DFT results

We ran PBE+D3 on Al2AsSb (R3m) and found that its unit cell volume (hexagonal axes) is 317.4 Å³ and its number of formula units Z is 3.

We ran HSE06 on ordered In0.5Al0.25Ga0.25Se (Cm) and found that its unit-cell volume is 452.3 Å³ and its number of atoms in the cell is 16.

When Nb2MoVS8 (Pmm2) is calculated with r2SCAN+D3(BJ), the unit-cell volume (Z = 1) is 224.0 Å³.

When SrNH (Pnma) is calculated with r2SCAN, the unit cell volume is 168.4 Å³ and the number of formula units Z is 4.

When Mn6Fe3Ga (I4_1md) is calculated with r2SCAN, the volume of the unit cell (Z = 4) is 537.6 Å³.

When NbN (niobium mononitride) (Fm-3m) is calculated with PBEsol, the unit cell volume is 84.02 Å³ and the number of formula units Z is 4.

We ran MACE-MPA-0 (machine-learned potential) on PtAgCuAl (Pmmm) and found that its volume of the conventional unit cell (Z = 1) is 58.50 Å³.

We ran r2SCAN+SOC on LaYCu2Hf4N8 (Amm2) and found that its conventional cell volume is 394.4 Å³, its number of atoms in the cell is 32 and its volume per atom is 12.33 Å³.

When LaSiBi2 (P4/mmm) is calculated with r2SCAN, the unit cell volume (Z = 1) is 111.6 Å³ and the volume per atom is 27.90 Å³.

When (NH4)4P2O7 (C2/c) is calculated with r2SCAN+rVV10, the unit-cell volume is 993.0 Å³ and the number of formula units Z is 4.

We ran rVV10 on PtSnSeS2 (C2/m) and found that its volume of the unit cell is 507.1 Å³ and its number of formula units Z is 4.

We ran rVV10 on Pb2TeSe (Pmc21) and found that its unit cell volume is 268.5 Å³, its number of formula units Z is 2 and its volume per atom is 33.56 Å³.